Simulation summary

tetragonal BiCsO2 (P4mm) was studied in r2SCAN, where its calculated density equals 6.60 g cm⁻³ and its cohesive energy equals 3.37 eV/atom.
Within r2SCAN, orthorhombic barium digermanide (Cmmm) is found to have a calculated density of 5.49 g cm⁻³, a cohesive energy of 3.81 eV/atom and a DOS at E_F of 0.45 per eV per atom. In the lab, BaGe2 (orthorhombic BaSi2 type, Pnma) shows a density of 5.14 g/cm³.
rhombohedral tungsten dioxydifluoride (R3m) was studied in r2SCAN+rVV10, where its calculated density equals 5.27 g cm⁻³, its formation energy with respect to competing phases equals 61 meV per atom and its cohesive energy equals 5.75 eV/atom.
cubic zirconium(IV) carbide (under uniaxial strain of +3% in the [110] direction) was studied in PBEsol, where its calculated density equals 6.624 g cm⁻³, its average nearest-neighbor distance equals 2.323 angstrom, its shortest Zr–neighbor distance in the first coordination shell equals 2.323 angstrom, its distance from zirconium to the furthest atom in its first coordination sphere equals 2.361 angstrom and its average strain perpendicular to the loading direction equals -0.624 %. In experiments on unstrained ZrC (fcc, Fm-3m), the density is 6.7 g/cm³.